Calculated properties

ordered Ga0.5Al0.5Sb (space group P-4m2, No. 115) by PET-OMAD-S (machine-learned potential) -> lowest optical phonon at the zone centre (negative if imaginary) 59.84 cm⁻¹, mean linear thermal expansion coefficient at 300 K 5.755 10⁻⁶/K, thermal expansion coefficient across the c axis at 300 K 6.258 10⁻⁶/K, thermal expansion coefficient along the c axis at 300 K 4.749 10⁻⁶/K, mean Grüneisen parameter at 300 K 0.620, heat capacity at constant pressure at 300 K 46.74 J/(mol K)
Ge2Ir4Sc (space group P4_2/mnm, No. 136) by r²SCAN -> energy above hull 148 meV/atom, cohesive energy 6.22 eV/atom, states at Fermi level 0.46 per eV per atom, unenhanced Sommerfeld coefficient 7.63 mJ/(mol K²), density 14.23 g/cm³, formation energy with spin-orbit coupling -0.456 eV/atom
BaP (space group C2/m, No. 12) by PET-OMAD-S (machine-learned potential) -> lowest optical phonon at the zone centre (negative if imaginary) 75.51 cm⁻¹, mean linear thermal expansion coefficient at 300 K 18.21 10⁻⁶/K, mean Grüneisen parameter at 300 K 1.477, heat capacity at constant pressure at 300 K 48.40 J/(mol K), entropy at 298.15 K 77.82 J/(mol K)
FeSe (space group P6_3/mmc, No. 194) by PBEsol+DMFT -> electronic heat capacity coefficient γ 47.04 mJ/(mol K²) [experiment: FeSe (P4/nmm): Sommerfeld coefficient = 5.74 mJ/(mol K²) (single crystal)]
CuHfS4Sn (space group Imma, No. 74) by r²SCAN -> energy above hull 61 meV/atom, cohesive energy 4.60 eV/atom, states at Fermi level 0.26 per eV per atom, unenhanced Sommerfeld coefficient 4.34 mJ/(mol K²), density 5.53 g/cm³, formation energy with spin-orbit coupling -0.974 eV/atom
NbPRh (space group P-62m, No. 189) by r²SCAN -> energy above hull 26 meV/atom, cohesive energy 6.03 eV/atom, states at Fermi level 0.47 per eV per atom, unenhanced Sommerfeld coefficient 3.30 mJ/(mol K²), density 8.79 g/cm³
Pd3Ga (space group Cmcm) by r²SCAN -> energy above hull 20 meV/atom, cohesive energy 4.27 eV/atom, states at Fermi level 0.41 per eV per atom, unenhanced Sommerfeld coefficient 3.88 mJ/(mol K²), density 10.95 g/cm³
AlCY (space group Cmcm, No. 63), element: C by a learned potential, harmonic, on a structure that the potential relaxed and DFT didn't -> ratio of the lowest phonon gap's upper edge to its lower (1 if there is no gap) by a learned potential 1.22, zero-point energy by a learned potential 60.1 meV per atom, vibrational entropy at 298 K by a learned potential 60.6 J/(mol K), mean frequency of C's vibrations by a learned potential 503 cm⁻¹, root-mean-square displacement of C along one axis at 298 K by a learned potential 0.071 Å
AgCu4Ni2Ru (space group R-3m, No. 166) by PBEsol+DMFT -> electronic heat capacity coefficient γ 38.200 mJ/(mol K²)
CCr2Zn (space group P6_3/mmc, No. 194) by r²SCAN -> energy above hull 73 meV/atom, cohesive energy 3.99 eV/atom, states at Fermi level 0.51 per eV per atom, unenhanced Sommerfeld coefficient 4.80 mJ/(mol K²), density 6.67 g/cm³
Nb2MoS2Se4 (space group P3m1), +1.2% uniaxial strain along [11-20] by PBEsol+DMFT -> electronic heat capacity coefficient γ 15.876 mJ/(mol K²)
Al2Ba3Ni2 (space group Pbcm, No. 57) by r²SCAN -> energy above hull 300 meV/atom, cohesive energy 3.32 eV/atom, states at Fermi level 0.72 per eV per atom, unenhanced Sommerfeld coefficient 11.97 mJ/(mol K²), density 5.06 g/cm³
Ca2Ge3O8 (space group C2/m) by r²SCAN -> vibrational entropy (50 K) 8 J/(mol K), vibrational entropy (100 K) 40 J/(mol K), vibrational entropy (200 K) 126 J/(mol K), vibrational entropy (298 K) 209 J/(mol K), vibrational entropy (600 K) 399 J/(mol K), vibrational entropy (1000 K) 556 J/(mol K)
BaSr3Pd (space group Pm-3m) by PET-OMAD-S (machine-learned potential) -> lowest optical phonon at the zone centre (negative if imaginary) 64.58 cm⁻¹, mean linear thermal expansion coefficient at 300 K 28.62 10⁻⁶/K, mean Grüneisen parameter at 300 K 1.823, heat capacity at constant pressure at 300 K 128.80 J/(mol K), entropy at 298.15 K 255.70 J/(mol K)
Ba4NbO12Rh3 (space group R-3m, No. 166) by r²SCAN -> energy above hull 0.0 meV/atom, cohesive energy 5.54 eV/atom, states at Fermi level 0.08 per eV per atom, unenhanced Sommerfeld coefficient 4.0 mJ/(mol K²), density 6.95 g/cm³
In2RhS4 (space group Imma, No. 74) by r²SCAN -> isochoric heat capacity (50 K) 42.7 J/(mol K), isochoric heat capacity (100 K) 93.8 J/(mol K), isochoric heat capacity (200 K) 144.2 J/(mol K), isochoric heat capacity (298 K) 159.6 J/(mol K), isochoric heat capacity (600 K) 170.8 J/(mol K), isochoric heat capacity (1000 K) 172.9 J/(mol K)
BiClSe (space group Pnma, No. 62) by r²SCAN+rVV10 -> isochoric heat capacity (50 K) 32.7 J/(mol K), isochoric heat capacity (100 K) 56.7 J/(mol K), isochoric heat capacity (200 K) 69.3 J/(mol K), isochoric heat capacity (298 K) 72.3 J/(mol K), isochoric heat capacity (600 K) 74.1 J/(mol K), isochoric heat capacity (1000 K) 74.7 J/(mol K)
TaVW2 (space group Imm2) by PBEsol+DMFT -> electronic heat capacity coefficient γ 8.388 mJ/(mol K²)
Pd3Cu2Sb (space group Cmmm) by PBEsol+DMFT -> electronic heat capacity coefficient γ 5.238 mJ/(mol K²)
CrRuTe (space group Cmcm), at 4 GPa by PBEsol+DMFT -> electronic heat capacity coefficient γ 11.496 mJ/(mol K²)
Fe2Ni3Pd3 (space group Pmmm) by r²SCAN -> energy above hull 41 meV/atom, cohesive energy 4.55 eV/atom, states at Fermi level 0.65 per eV per atom, unenhanced Sommerfeld coefficient 12.24 mJ/(mol K²), density 9.93 g/cm³
BaGeZn (space group P-6m2, No. 187) by r²SCAN -> energy above hull 5 meV/atom, cohesive energy 3.05 eV/atom, states at Fermi level 0.24 per eV per atom, unenhanced Sommerfeld coefficient 1.71 mJ/(mol K²), density 5.54 g/cm³
Co4IrTa (space group F-43m, No. 216) by PBEsol+DMFT -> electronic heat capacity coefficient γ 76.74 mJ/(mol K²)
Cs2AgSbCl6 double perovskite (space group Fm-3m) by r²SCAN+rVV10 -> vibrational entropy (50 K) 106 J/(mol K), vibrational entropy (100 K) 227 J/(mol K), vibrational entropy (200 K) 381 J/(mol K), vibrational entropy (298 K) 476 J/(mol K), vibrational entropy (600 K) 648 J/(mol K), vibrational entropy (1000 K) 775 J/(mol K)
Al2CoFe (space group Fm-3m, No. 225), external pressure of 15 GPa by r²SCAN -> lowest optical phonon at the zone centre (negative if imaginary) 290.7 cm⁻¹, mean linear thermal expansion coefficient at 300 K 5.971 10⁻⁶/K, mean Grüneisen parameter at 300 K 1.433, heat capacity at constant pressure at 300 K 83.96 J/(mol K), entropy at 298.15 K 73.80 J/(mol K)
InSe3 (space group P1, No. 1) by r²SCAN+rVV10 -> isochoric heat capacity (50 K) 43.2 J/(mol K), isochoric heat capacity (100 K) 72.8 J/(mol K), isochoric heat capacity (200 K) 91.2 J/(mol K), isochoric heat capacity (298 K) 95.6 J/(mol K), isochoric heat capacity (600 K) 98.8 J/(mol K), isochoric heat capacity (1000 K) 99.2 J/(mol K)
NV2Zn (space group P6_3/mmc, No. 194), fixed Ti2ZnN cell by PBEsol+DMFT -> electronic heat capacity coefficient γ 8.684 mJ/(mol K²)
Ir3Pu5 (space group I4/mcm, No. 140) by r²SCAN -> energy above hull 0.0 meV/atom, cohesive energy 5.34 eV/atom, states at Fermi level 1.40 per eV per atom, unenhanced Sommerfeld coefficient 26.48 mJ/(mol K²), density 16.64 g/cm³, formation energy with spin-orbit coupling -0.660 eV/atom [experiment: density = 17.18 g/cm³ (W5Si3 type, X-ray density)]
Ta3MoSi2 (space group Fmm2), (110) surface, 4.3 Å film by PBEsol+DMFT -> electronic heat capacity coefficient γ 9.324 mJ/(mol K²)
NiPdSi2 (space group Pmc2_1, No. 26) by r²SCAN -> energy above hull 29 meV/atom, cohesive energy 5.00 eV/atom, states at Fermi level 0.25 per eV per atom, unenhanced Sommerfeld coefficient 2.36 mJ/(mol K²), density 6.90 g/cm³
VPtS4 (space group C2/m), sheet, 1 layer by PBEsol+DMFT -> electronic heat capacity coefficient γ 15.834 mJ/(mol K²)
ordered CdTe0.25Se0.75 (space group P-43m, No. 215) by r²SCAN+rVV10 -> vibrational entropy (50 K) 18.4 J/(mol K), vibrational entropy (100 K) 39.8 J/(mol K), vibrational entropy (200 K) 69.6 J/(mol K), vibrational entropy (298 K) 88.6 J/(mol K), vibrational entropy (600 K) 122.8 J/(mol K), vibrational entropy (1000 K) 148.2 J/(mol K)